Task: estimate the HSE06 result for the Sc_{Ga}-Ca_{Ga} complex in GaN.
Answer: binding energy of the complex (positive = bound) for Fermi level at the valence band maximum 0.04 eV, binding energy of the complex (positive = bound) for Fermi level in the middle of the gap 0.02 eV, binding energy of the complex (positive = bound) for Fermi level at the conduction band minimum 0.02 eV and binding energy of the complex (positive = bound) for neutral defects 0.01 eV

Q: What does HSE06 give for P on Ge's site next to Sb on Ge's site in diamond-cubic Ge [Fd-3m]?
A: The binding energy of the complex (positive = bound) for Fermi level at the valence band maximum is -0.43 eV, the binding energy of the complex (positive = bound) for Fermi level in the middle of the gap is -0.43 eV, the binding energy of the complex (positive = bound) for Fermi level at the conduction band minimum is 0.25 eV and the binding energy of the complex (positive = bound) for neutral defects is 0.25 eV.

Q: What does HSE06 give for the Nᵢ-Y_{Al} complex in AlN?
A: The binding energy of the complex (positive = bound) for Y_{Al}⁺ + Nᵢ²⁺ → (Y_{Al}–Nᵢ)³⁺ is 0.30 eV, the binding energy of the complex (positive = bound) for Y_{Al}⁰ + Nᵢ²⁺ → (Y_{Al}–Nᵢ)²⁺ is 0.20 eV, the binding energy of the complex (positive = bound) for Y_{Al}⁰ + Nᵢ⁺ → (Y_{Al}–Nᵢ)⁺ is 0.06 eV, the binding energy of the complex (positive = bound) for Y_{Al}⁰ + Nᵢ⁰ → (Y_{Al}–Nᵢ)⁰ is 0.45 eV, the binding energy of the complex (positive = bound) for Y_{Al}⁰ + Nᵢ⁻ → (Y_{Al}–Nᵢ)⁻ is 0.55 eV and the binding energy of the complex (positive = bound) for Y_{Al}⁰ + Nᵢ³⁻ → (Y_{Al}–Nᵢ)³⁻ is 0.92 eV.

Q: What does HSE06 give for the Si_{Zn}-Cu_{Zn} complex in ZnO?
A: The binding energy of the complex (positive = bound) for Cu_{Zn}⁰ + Si_{Zn}²⁺ → (Cu_{Zn}–Si_{Zn})²⁺ is 0.22 eV and the binding energy of the complex (positive = bound) for Cu_{Zn}⁰ + Si_{Zn}²⁺ + e⁻ → (Cu_{Zn}–Si_{Zn})⁺ is 0.97 eV.

Q: What does PBE0 give for the N_{O}-Cl_{O} complex in monoclinic Ga₂O₃?
A: The binding energy of the complex (positive = bound) for Cl_{O}⁺ + N_{O}⁺ → (Cl_{O}–N_{O})²⁺ is -0.26 eV, the binding energy of the complex (positive = bound) for Cl_{O}⁺ + N_{O}⁰ → (Cl_{O}–N_{O})⁺ is 0.05 eV and the binding energy of the complex (positive = bound) for Cl_{O}⁺ + N_{O}⁻ → (Cl_{O}–N_{O})⁰ is 0.68 eV.

Q: What does HSE06 give for the N_{C}-Al_{C} complex in cubic diamond (C)?
A: The binding energy of the complex (positive = bound) for Fermi level at the valence band maximum is 2.20 eV, the binding energy of the complex (positive = bound) for Fermi level in the middle of the gap is 3.13 eV, the binding energy of the complex (positive = bound) for Fermi level at the conduction band minimum is 1.31 eV and the binding energy of the complex (positive = bound) for neutral defects is 5.69 eV.

Q: What does r2SCAN give for the N_{O}-N_{O} complex in sinoite (Si₂N₂O)?
A: The binding energy of the complex (positive = bound) for N_{O}⁺ + N_{O}⁺ → (N_{O}–N_{O})²⁺ is 1.33 eV, the binding energy of the complex (positive = bound) for N_{O}⁰ + N_{O}⁺ → (N_{O}–N_{O})⁺ is 1.57 eV, the binding energy of the complex (positive = bound) for N_{O}⁰ + N_{O}⁰ → (N_{O}–N_{O})⁰ is 0.27 eV and the binding energy of the complex (positive = bound) for N_{O}⁻ + N_{O}⁻ → (N_{O}–N_{O})²⁻ is -0.53 eV.

Q: What does r2SCAN give for the Liᵢ-S_{O} complex in monoclinic HfO₂ (remark: S_O–Li_i(+5) may not be converged; a level of S_O–Li_i may be missing)?
A: The binding energy of the complex (positive = bound) for S_{O}⁴⁺ + Liᵢ⁺ → (S_{O}–Liᵢ)⁵⁺ is -0.51 eV.

Task: estimate the r2SCAN result for the V_{Te}-V_{Te} complex in CdTe.
Answer: binding energy of the complex (positive = bound) for V_{Te}²⁺ + V_{Te}²⁺ → (V_{Te}–V_{Te})⁴⁺ -1.00 eV, binding energy of the complex (positive = bound) for V_{Te}⁰ + V_{Te}²⁺ → (V_{Te}–V_{Te})²⁺ 0.41 eV and binding energy of the complex (positive = bound) for V_{Te}⁰ + V_{Te}⁰ → (V_{Te}–V_{Te})⁰ 0.44 eV

Task: estimate the HSE06 result for the Hᵢ-Hᵢ complex in molybdenite (MoS₂) [P6₃/mmc].
Answer: binding energy of the complex (positive = bound) for Fermi level in the middle of the gap 1.73 eV, binding energy of the complex (positive = bound) for Fermi level at the conduction band minimum 1.69 eV and binding energy of the complex (positive = bound) for neutral defects 2.18 eV

Q: What does HSE06 give for O on As's site next to a vacancy of Al in zinc-blende AlAs [F-43m] (remark: v_Al can rearrange into a lower defect)?
A: The binding energy of the complex (positive = bound) for O_{As}⁺ + V_{Al}⁰ → (O_{As}–V_{Al})⁺ is 1.42 eV, the binding energy of the complex (positive = bound) for O_{As}⁺ + V_{Al}⁻ → (O_{As}–V_{Al})⁰ is 2.01 eV, the binding energy of the complex (positive = bound) for O_{As}⁺ + V_{Al}²⁻ → (O_{As}–V_{Al})⁻ is 2.33 eV and the binding energy of the complex (positive = bound) for O_{As}⁺ + V_{Al}³⁻ → (O_{As}–V_{Al})²⁻ is 2.64 eV.

Q: What does HSE06 give for the Hᵢ-B_{Si} complex in Si?
A: The binding energy of the complex (positive = bound) for B_{Si}⁻ + Hᵢ⁺ → (B_{Si}–Hᵢ)⁰ is 0.87 eV.

Q: What does HSE06 give for the Oᵢ-Hᵢ complex in α-quartz SiO₂?
A: The binding energy of the complex (positive = bound) for Hᵢ⁺ + Oᵢ⁰ → (Hᵢ–Oᵢ)⁺ is 0.42 eV, the binding energy of the complex (positive = bound) for Hᵢ⁺ + Oᵢ⁻ → (Hᵢ–Oᵢ)⁰ is 2.26 eV and the binding energy of the complex (positive = bound) for Hᵢ⁺ + Oᵢ²⁻ → (Hᵢ–Oᵢ)⁻ is 4.05 eV.

Q: What does r2SCAN give for the Oᵢ-Ti_{Zr} complex in monoclinic ZrO₂ (remark: the host may rearrange around Ti_Zr–O_i(-3))?
A: The binding energy of the complex (positive = bound) for Ti_{Zr}⁻ + Oᵢ²⁻ → (Ti_{Zr}–Oᵢ)³⁻ is 0.02 eV.

Q: What does r2SCAN give for F on O's site next to Hf on Al's site in theta-Al2O3 [C2/m]?
A: The binding energy of the complex (positive = bound) for F_{O}⁺ + Hf_{Al}⁺ → (F_{O}–Hf_{Al})²⁺ is -0.93 eV, the binding energy of the complex (positive = bound) for F_{O}⁺ + Hf_{Al}⁻ → (F_{O}–Hf_{Al})⁰ is 0.93 eV, the binding energy of the complex (positive = bound) for F_{O}⁰ + Hf_{Al}⁻ → (F_{O}–Hf_{Al})⁻ is 1.90 eV and the binding energy of the complex (positive = bound) for F_{O}⁻ + Hf_{Al}⁻ → (F_{O}–Hf_{Al})²⁻ is 1.72 eV.

Task: estimate the r2SCAN result for Zn on Ga's site next to interstitial H in zinc-blende GaP [F-43m].
Answer: binding energy of the complex (positive = bound) for Zn_{Ga}⁻ + Hᵢ⁺ → (Zn_{Ga}–Hᵢ)⁰ 0.90 eV and binding energy of the complex (positive = bound) for Zn_{Ga}⁻ + Hᵢ⁻ → (Zn_{Ga}–Hᵢ)²⁻ -0.40 eV